Simulation summary

Pd4Gd3As2P2 (Pmmm)
functional: PBE+U
unit cell volume (Z = 1): 211.8 Å³

TiO2 (Pnma)
functional: PBEsol
unit cell volume (12 atoms): 198.1 Å³
volume per atom: 16.51 Å³

BaRhPdPt3 (P-6m2)
functional: r2SCAN
unit cell volume (6 atoms): 113.7 Å³

Al2Ir3Ti3 (R3m)
functional: PBEsol
unit cell volume (hexagonal axes): 344.2 Å³
number of atoms in the cell: 24

CrB-type NbB (Cmcm)
functional: r2SCAN+D4
unit cell volume (Z = 4): 90.64 Å³

TaAlO4 (I41/a)
functional: MACE-MPA-0 (machine-learned potential)
unit cell volume: 238.7 Å³
number of atoms in the cell: 24

NiSr6Ba8 (R-3)
functional: r2SCAN
unit cell volume (hexagonal axes, Z = 3): 2653 Å³

InPtSr4 (C2/c)
functional: r2SCAN
unit cell volume: 894.0 Å³
number of atoms in the cell: 24

BiPb2SbSe5 (Cm)
functional: HISS
unit cell volume: 558.2 Å³
number of formula units Z: 2

SnHgK2I6 (R3)
functional: r2SCAN+rVV10
unit cell volume (hexagonal axes, 30 atoms): 1336 Å³
volume per atom: 44.54 Å³

Heusler InCu2Zr
functional: PBEsol
unit cell volume (Z = 4): 255.2 Å³

NiYC2 (Amm2)
functional: PBEsol
unit cell volume (8 atoms): 94.48 Å³
volume per atom: 11.81 Å³

CaSiBr (P63/mmc)
functional: r2SCAN+rVV10
unit cell volume: 311.0 Å³
number of atoms in the cell: 12

rock-salt SrSe (Fm-3m)
functional: PBE
unit cell volume: 248.9 Å³
number of formula units Z: 4

CdSe (P-6m2)
functional: LDA
unit cell volume: 44.17 Å³
number of atoms in the cell: 2

HgGeS3 (P-1)
functional: r2SCAN+rVV10
unit cell volume (10 atoms): 238.0 Å³

SrCu3SbO5 (P-1)
functional: r2SCAN
unit cell volume (Z = 4): 571.2 Å³

GaCa2Sr2LiAs4 (Cm)
functional: PET-OMat-S (machine-learned potential)
unit cell volume: 530.8 Å³
number of formula units Z: 2

Sn5AlOs4Zr5Li5 (I-4)
functional: r2SCANh
unit cell volume (40 atoms): 688.4 Å³

Mo4AlLiO8 (P63mc)
functional: r2SCAN+U
unit cell volume: 315.3 Å³
number of atoms in the cell: 28

NbRhSr2O6 (Fm-3m)
functional: r2SCAN
unit cell volume (40 atoms): 502.4 Å³

OsCoYb2O6 (P-1)
functional: r2SCAN+U
unit cell volume: 116.7 Å³
number of formula units Z: 1

Rb4HCl2Br (P2/m)
functional: r2SCAN
unit cell volume: 289.0 Å³
number of atoms in the cell: 8

In2PAs (P-4m2)
functional: GFN1-xTB (tight binding)
unit cell volume: 218.3 Å³
number of atoms in the cell: 8
volume per atom: 27.29 Å³